Calculated properties

According to PBE+D3, FeOCl-type hafnium chloronitride has a unit cell volume (Z = 2) of 115.9 Å³.
At the r²SCAN level, trigonal Y2Pt12Si7 (P-3) shows a unit cell volume (21 atoms) of 332.2 Å³.
According to HSE06, Ta4Au (Fmmm) has a unit cell volume (20 atoms) of 357.1 Å³ and a volume per atom of 17.85 Å³.
According to r²SCAN, tetragonal BaPtSn3 (I4mm) has a unit cell volume of 271.3 Å³ and a number of formula units Z of 2.
At the PET-OMat-S (machine-learned potential) level, monoclinic Mo2Cr3C2 (C2/m) shows a unit cell volume (Z = 2) of 147.2 Å³.
At the r2SCAN+rVV10 level, rhombohedral Na2AgYI6 (R3) shows a unit cell volume (hexagonal axes, Z = 3) of 1123 Å³.
According to r²SCAN, tetragonal magnesium nitride chloride (P4/nmm) has a unit cell volume (Z = 2) of 130.6 Å³.
According to PBEsol, tetragonal tantalum monoarsenide (I41md) has a unit cell volume of 136.6 Å³, a number of formula units Z of 4 and a volume per atom of 17.08 Å³.
At the r2SCAN+D3(BJ)-ATM level, trigonal Sc2GaAl3P6 (P31m) shows a unit cell volume (12 atoms) of 265.3 Å³.
According to r²SCAN, W2ZnS4 (Fd-3m) has a unit cell volume (Z = 8) of 998.4 Å³.
According to MACE-MPA-0 (machine-learned potential), Sb2InP3 (P-6m2) has a unit cell volume of 165.6 Å³ and a number of formula units Z of 1.
According to r2SCAN+D3(BJ), monoclinic GaAlN2 (Cm) has a unit cell volume of 259.5 Å³ and a number of formula units Z of 6.
At the r²SCAN level, trigonal Ti3W3Al2C4 (P3m1) shows a unit cell volume (Z = 1) of 146.5 Å³.
At the PBEsol level, alpha-Zr2N2S (remark: doubtful: two programs disagree under PBEsol) shows a unit cell volume (Z = 1) of 71.29 Å³.
According to PBEsol, InN (P63/mmc) has a unit cell volume of 51.75 Å³, a number of atoms in the cell of 4 and a volume per atom of 12.94 Å³.
At the r2SCAN+rVV10 level, monoclinic TaTeS (P21/m) shows a unit cell volume (6 atoms) of 146.8 Å³.
At the r2SCAN+rVV10 level, trigonal Ca2GaAlSi2 (P3m1) shows a unit cell volume (6 atoms) of 130.0 Å³.
According to MACE-MPA-0 (machine-learned potential), ZrGeTe4 (Cmc21) has a unit cell volume (24 atoms) of 795.6 Å³.
According to PET-OMat-S (machine-learned potential), trigonal Ga2AsSb (P3m1) has a unit cell volume of 107.7 Å³, a number of atoms in the cell of 4 and a volume per atom of 26.93 Å³.
At the PBE level, monoclinic SnGe2Te3 (Cm) shows a unit cell volume (Z = 2) of 356.6 Å³ and a volume per atom of 29.72 Å³.
At the PBEsol level, monoclinic bismuth(III) telluride (P21/m) shows a unit cell volume of 352.6 Å³, a number of atoms in the cell of 10 and a volume per atom of 35.26 Å³.
According to r2SCAN+D3(BJ), rhombohedral HfZrIr3W (R3m) has a unit cell volume (hexagonal axes) of 303.4 Å³, a number of atoms in the cell of 18 and a volume per atom of 16.86 Å³.
At the AM05 level, tetragonal TiCo4Ge3 (I4/mmm) shows a unit cell volume (16 atoms) of 189.6 Å³.
At the r²SCAN level, orthorhombic TiPt3Cu2 (Cmmm) shows a unit cell volume of 167.6 Å³ and a number of formula units Z of 2.
According to PBEsol, tetragonal Sr4MoFe3O12 (P4/mmm) has a unit cell volume (Z = 1) of 228.8 Å³.
According to PBE, orthorhombic CaRh2B2 (Fddd) has a unit cell volume (Z = 8) of 582.8 Å³.
At the PBEsol level, orthorhombic Ba2PbSrO4 (Cmmm) shows a unit cell volume of 302.7 Å³, a number of atoms in the cell of 16 and a volume per atom of 18.92 Å³.
According to PBEsol, BaMnFeP2 (I-4m2) has a unit cell volume of 174.5 Å³, a number of atoms in the cell of 10 and a volume per atom of 17.45 Å³.
According to MACE-MPA-0 (machine-learned potential), monoclinic Li4Mg2SiGeO8 (Pm) has a unit cell volume of 175.7 Å³ and a number of formula units Z of 1.
According to r2SCAN+rVV10, triclinic C5H11F4N2P (P-1) has a unit cell volume of 376.7 Å³, a number of formula units Z of 2 and a volume per atom of 8.190 Å³.
According to r2SCAN+rVV10, TlLa4Te3 (I4/mmm) has a unit cell volume of 545.6 Å³ and a number of formula units Z of 2.
At the PET-MAD-S 1.6+D3(BJ) (machine-learned potential) level, hexagonal AsTeCl (P63mc) shows a unit cell volume of 160.5 Å³ and a number of formula units Z of 2.